First-principles data

We ran r2SCAN+U on CuRu3O8 [Cmmm] and found that its conventional cell volume (Z = 2) is 249.6 Å³.
We ran GGA-PBEsol on minrecordite (ZnCaC2O6) and found that its unit-cell volume (hexagonal axes, 30 atoms) is 320.5 Å³.